First-principles data

Sr2PdC3 (space group P4/mmm) was studied in r2SCAN meta-GGA, where its cell volume V (6 atoms) equals 103.0 Å³.

Within MACE-MPA-0 (machine-learned potential), V4Mn (space group I4/m) is found to have a cell volume V (10 atoms) of 127.2 Å³.

LaZr5Al4 (space group P4/mmm) was studied in r2SCAN meta-GGA, where its cell volume V (10 atoms) equals 209.4 Å³.

Within r²SCANh, InHf2NbO8 (space group P1) is found to have a cell volume V of 138.2 Å³, a number of atoms in the cell of 12 and a volume per atom of 11.52 Å³.

GeSn2 (space group P-3m1) was studied in GFN1-xTB (tight binding), where its cell volume V (Z = 4) equals 368.3 Å³.

Within r2SCAN meta-GGA, LiBa2PuO6 (space group Fm-3m) is found to have a cell volume V of 580.4 Å³ and a number of atoms in the cell of 40.

C54-TiSi2 was studied in r²SCAN0, where its cell volume V equals 329.0 Å³ and its number of atoms in the cell equals 24.

Li5Cl4Br (space group I4/mmm) was studied in PW91, where its cell volume V equals 356.7 Å³ and its number of formula units Z equals 2.

Sr2Ag2ZrSe5 (space group C2/m) was studied in SevenNet-0+D3(BJ) (machine-learned potential), where its cell volume V (Z = 2) equals 493.6 Å³.

Mg9Se8I2 (space group P-3m1) was studied in r²SCAN+rVV10, where its cell volume V (Z = 1) equals 423.3 Å³.

Within GGA-PBEsol, Hg4SSe3 (space group Cm) is found to have a cell volume V of 450.2 Å³ and a number of formula units Z of 2.

NaFe(TeO3)2 (space group Pbca) was studied in r²SCAN+U, where its cell volume V (80 atoms) equals 1111 Å³ and its volume per atom equals 13.89 Å³.

pyrochlore Nd2Zr2O7 was studied in BLYP, where its cell volume V equals 1286 Å³ and its number of formula units Z equals 8.

Lu2TaNbO8 (space group P2) was studied in MACE-MPA-0 (machine-learned potential), where its cell volume V equals 151.9 Å³, its number of formula units Z equals 1 and its volume per atom equals 12.66 Å³.

Be12C3N4 (space group R3) was studied in GGA-PBE, where its cell volume V (hexagonal axes, Z = 3) equals 392.2 Å³.

Within RPBE, GeSn3O8 (space group P3) is found to have a cell volume V of 280.1 Å³, a number of formula units Z of 1 and a volume per atom of 23.34 Å³.

Within HSE06 hybrid DFT, FeF4 (space group P2_1/c) is found to have a cell volume V (10 atoms) of 145.9 Å³ and a volume per atom of 14.59 Å³.

UReB4 (space group Pbam) was studied in r2SCAN meta-GGA, where its cell volume V (Z = 4) equals 247.7 Å³.

ordered HgSe0.5Te0.5 (space group P3m1) was studied in DFT-LDA, where its cell volume V (4 atoms) equals 122.3 Å³ and its volume per atom equals 30.58 Å³.

CaNi2Ga (space group P6_3/mmc) was studied in PET-OMat-S (machine-learned potential), where its cell volume V equals 143.5 Å³ and its number of formula units Z equals 2.

Cs3Rb(SeO3)2 (space group P-3m1) was studied in r²SCAN+rVV10, where its cell volume V equals 278.8 Å³ and its number of formula units Z equals 1.

BeP2 (space group C2/c) was studied in HSE06 hybrid DFT, where its cell volume V (48 atoms) equals 752.2 Å³ and its volume per atom equals 15.67 Å³.

Within r2SCAN meta-GGA, Fe6Zn2C (space group P4/mmm) is found to have a cell volume V (9 atoms) of 103.1 Å³ and a volume per atom of 11.46 Å³.

Within r²SCAN+rVV10, BaGa2Si2As2 (space group R-3m) is found to have a cell volume V (hexagonal axes, 21 atoms) of 500.6 Å³ and a volume per atom of 23.84 Å³.

Ta2VPd12 (space group I4/m) was studied in r2SCAN meta-GGA, where its cell volume V equals 450.5 Å³ and its number of atoms in the cell equals 30.

Within r2SCAN meta-GGA, BaMnSbSe4 (space group Pnnm) is found to have a cell volume V (Z = 4) of 910.3 Å³.

Within r2SCAN meta-GGA, Ta3NbN4O4 (space group Cm) is found to have a cell volume V of 324.2 Å³, a number of formula units Z of 2 and a volume per atom of 13.51 Å³.

Within r2SCAN meta-GGA, NaBaAs (space group P6_3/mmc) is found to have a cell volume V (6 atoms) of 186.2 Å³.

Within DFT-LDA, PtZr2S3Se3 (space group P3m1) is found to have a cell volume V of 188.5 Å³, a number of formula units Z of 1 and a volume per atom of 20.94 Å³.

KLiSe (space group P4/nmm) was studied in PET-OMat-S (machine-learned potential), where its cell volume V (6 atoms) equals 149.6 Å³.

Within HSE06 hybrid DFT, BaNi2Si (space group Pmmn) is found to have a cell volume V of 157.5 Å³ and a number of formula units Z of 2.

Within r2SCAN meta-GGA, Nb2Ru5CuB2 (space group P4/mbm) is found to have a cell volume V of 252.6 Å³ and a number of formula units Z of 2.